{"compound": "Ca10V6O25", "space_group": "P-6", "method": "r2SCAN", "strongest infrared line [cm-1]": 826, "strongest infrared line's intensity [km/mol]": 8158, "total infrared intensity [km/mol]": 28484, "highest polar longitudinal frequency [cm-1]": 934}
{"compound": "orthorhombic Sn1 Te4 Zr1", "space_group": "Cmc21", "method": "r²SCAN+rVV10 and r²SCAN", "strongest infrared line [cm-1]": 162, "strongest infrared line's intensity [km/mol]": 335, "total infrared intensity [km/mol]": 702, "highest polar longitudinal frequency [cm-1]": 225}
{"compound": "orthorhombic Ir1 O7 Y3", "space_group": "Cmcm", "method": "r²SCAN and HSE06", "strongest infrared line [cm-1]": 295, "strongest infrared line's intensity [km/mol]": 1464, "total infrared intensity [km/mol]": 11913, "highest polar longitudinal frequency [cm-1]": 730}
{"compound": "Y6MnSi2S14", "space_group": "P3", "method": "r²SCAN and PBEsol+U", "strongest infrared line [cm-1]": 503, "strongest infrared line's intensity [km/mol]": 1868, "total infrared intensity [km/mol]": 12270, "highest polar longitudinal frequency [cm-1]": 576}
{"compound": "Ca4HfN4", "space_group": "P-1", "method": "r2SCAN", "strongest infrared line [cm-1]": 514, "strongest infrared line's intensity [km/mol]": 1487, "total infrared intensity [km/mol]": 9057, "highest polar longitudinal frequency [cm-1]": 710}
{"compound": "monoclinic Ba1 Ca1 Co1 N2", "space_group": "C2/m", "method": "r²SCAN and HSE06", "strongest infrared line [cm-1]": 500, "strongest infrared line's intensity [km/mol]": 3389, "total infrared intensity [km/mol]": 6415, "highest polar longitudinal frequency [cm-1]": 734}
{"compound": "ScVO2(SeO3)2", "space_group": "P21/c", "method": "r2SCAN", "strongest infrared line [cm-1]": 613, "strongest infrared line's intensity [km/mol]": 1581, "total infrared intensity [km/mol]": 11361, "highest polar longitudinal frequency [cm-1]": 990}
{"compound": "NiV(PO4)2", "space_group": "P21/m", "method": "PBEsol+U", "strongest infrared line [cm-1]": 892, "strongest infrared line's intensity [km/mol]": 2429, "total infrared intensity [km/mol]": 12080, "highest polar longitudinal frequency [cm-1]": 1269}